First-principles data

1. Si5GeN8 (Pm, monoclinic): DFT-PBEsol unit-cell volume 150.8 Å³, number of formula units Z 1, volume per atom 10.77 Å³
2. niobium nickel selenide Nb2NiSe4 (C2/m, monoclinic): DFT-r2SCAN cell volume V (Z = 2) 269.6 Å³, volume per atom 19.26 Å³
3. In8Te3Se3S2 (P3m1, trigonal): PET-OMAD-S+D3(BJ) (machine-learned potential) unit cell volume 459.1 Å³, number of atoms in the cell 16
4. tin oxide SnO2 (Ibam, orthorhombic): DFT-PBEsol unit cell volume 614.5 Å³, number of formula units Z 12
5. Dy2FeRh2Sn5 (Cmc21): DFT-PBE cell volume (Z = 4) 848.8 Å³
6. gallium aluminum phosphide Ga2AlP3 (Cc, monoclinic): DFT-r2SCAN unit-cell volume (24 atoms) 488.9 Å³
7. nickel oxide NiO (P-3m1, trigonal): r²SCAN+U unit cell volume (Z = 10) 183.4 Å³, volume per atom 9.170 Å³
8. Zn2TeS (P-4m2, tetragonal): DFT-PBEsol unit cell volume 93.15 Å³, number of formula units Z 1
9. AuScS2 (R-3m): r²SCAN+rVV10 unit cell volume (hexagonal axes, 12 atoms) 268.2 Å³
10. Co-Ni-Pt compound Co2NiPt3 (C2/m, monoclinic): DFT-r2SCAN unit cell volume (Z = 4) 323.0 Å³
11. palladium nickel silicide PdNi3Si4 (Amm2, orthorhombic): optPBE-vdW cell volume V (16 atoms) 203.2 Å³, volume per atom 12.70 Å³
12. rubidium copper selenide RbCu3Se2 (C2, monoclinic): r²SCAN+rVV10 volume of the conventional unit cell (Z = 4) 481.9 Å³
13. chromium aluminum fluoride CrAlF5 (Immm, orthorhombic): DFT-PBEsol unit-cell volume 168.1 Å³, number of atoms in the cell 14, volume per atom 12.01 Å³
14. Hf-Mn-Pd compound Hf2MnPd (Fm-3m, cubic): vdW-DF-cx unit-cell volume 262.7 Å³, number of atoms in the cell 16, volume per atom 16.42 Å³
15. BaSP2O8 (C2/m): MS0 volume of the conventional unit cell (24 atoms) 320.6 Å³
16. Al3Sc2BN6 (Cm, monoclinic): DFT-PBEsol cell volume (24 atoms) 256.7 Å³, volume per atom 10.69 Å³
17. ErB2C2 (P4/mbm, tetragonal): DFT-r2SCAN cell volume V (10 atoms) 99.00 Å³
18. CaAg3Ga2 (Cmmm): r²SCAN-L unit cell volume 237.4 Å³, number of atoms in the cell 12
19. Ta2Ru3Pd3 (Pmmm): DFT-r2SCAN unit-cell volume (8 atoms) 118.2 Å³
20. hafnium tin sulfide HfSn2S6 (R-3, rhombohedral): optPBE-vdW cell volume (hexagonal axes) 653.1 Å³, number of formula units Z 3
21. face-centered cubic Li: PET-MAD-S 1.6 (machine-learned potential) unit cell volume 83.90 Å³, number of atoms in the cell 4
22. ordered Ge0.5Si0.5O2 (Cmmm, orthorhombic): DFT-PBEsol unit cell volume (12 atoms) 103.5 Å³, volume per atom 8.623 Å³
23. Ti-Co-Ni compound TiCoNi2 (P4/mmm, tetragonal): SevenNet-l3i5 (machine-learned potential) unit cell volume (4 atoms) 46.78 Å³
24. Rh-Al compound RhAl (R-3m, rhombohedral): PET-OMat-S (machine-learned potential) conventional cell volume (hexagonal axes) 85.45 Å³, number of atoms in the cell 6
25. ordered Sc0.5In0.5N (P4/nmm, tetragonal): r²SCAN+D3(BJ) volume of the unit cell 95.06 Å³, number of atoms in the cell 8
26. Zn3P2O8 (C2/c, monoclinic): PET-OMat-S (machine-learned potential) cell volume V 714.0 Å³, number of formula units Z 4
27. bcc Ta: DFT-PBEsol unit cell volume (2 atoms) 35.38 Å³
28. Ta-Ir compound TaIr7 (P4/mmm, tetragonal): DFT-r2SCAN cell volume V (Z = 1) 116.4 Å³
29. In3AlN4 (Cmmm): DFT (LDA) unit cell volume 182.5 Å³, number of formula units Z 2
30. tin sulfide SnS2 (Pnnm, orthorhombic): optB88-vdW unit cell volume (Z = 2) 165.8 Å³, volume per atom 27.63 Å³
31. SnCdSeTe (P3m1, trigonal): PET-OMAD-S (machine-learned potential) volume of the conventional unit cell 131.7 Å³, number of atoms in the cell 4
32. lithium magnesium nickel hydride LiMg2Ni3H9 (P-3m1, trigonal): SevenNet-0 (machine-learned potential) unit cell volume (Z = 1) 110.2 Å³